First-principles data

At the PBEsol, on the structure from HSE06, of the electrons alone, at long wavelengths level, 2H-YCuO<sub>2</sub> shows a refractive index calculated with the PBEsol functional of 2.242 and a PBEsol birefringence of 0.124.